Q: What does PBE+U give for Co₂Fe₁₅Gd₂ (space group R3̄m, no. 166)?
A: The unit cell volume (hexagonal axes, 57 atoms) is 775.2 Å³.

Task: estimate the r²SCAN+U result for CaSnF6 (space group R-3).
Answer: unit cell volume (hexagonal axes) 410.2 Å³ and number of formula units Z 3

Q: What does PET-MAD-S 1.6 (machine-learned potential) give for hcp Hf (space group P63/mmc)?
A: The unit cell volume is 45.03 Å³ and the number of atoms in the cell is 2.

Task: estimate the r2SCAN result for Ag₃AsSe₄ (space group Pmn2₁, no. 31).
Answer: unit cell volume (16 atoms) 404.6 Å³ and volume per atom 25.29 Å³

Q: What does MACE-MPA-0 (machine-learned potential) give for In₃Fe (space group P4₂/mnm, no. 136)?
A: The unit cell volume (16 atoms) is 345.1 Å³ and the volume per atom is 21.57 Å³.

Task: estimate the PBEsol result for Pt₃Te₂Se (space group R32, no. 155).
Answer: unit cell volume (hexagonal axes) 734.1 Å³ and number of atoms in the cell 36

Task: estimate the r2SCAN result for CoMn₄Sb₄ (space group Pmm2, no. 25).
Answer: unit cell volume (9 atoms) 176.0 Å³ and volume per atom 19.56 Å³

Q: What does SevenNet-0 (machine-learned potential) give for AlBiCu₂Se₄ (space group I4̄2m, no. 121)?
A: The unit cell volume (Z = 2) is 401.4 Å³.

Q: What does MACE-MPA-0 (machine-learned potential) give for InNb₂ (space group P2₁/m, no. 11)?
A: The unit cell volume (6 atoms) is 116.3 Å³ and the volume per atom is 19.39 Å³.

Q: What does PBEsol give for PdCo₂VN (space group P4/mmm, no. 123)?
A: The unit cell volume is 53.91 Å³, the number of formula units Z is 1 and the volume per atom is 10.78 Å³.

Task: estimate the PBEsol result for CdMg (space group P4/mmm, no. 123).
Answer: unit cell volume (2 atoms) 41.36 Å³

Q: What does PET-OMat-S (machine-learned potential) give for NbAg₂LiSe₄ (space group P4̄2m, no. 111)?
A: The unit cell volume (8 atoms) is 243.9 Å³.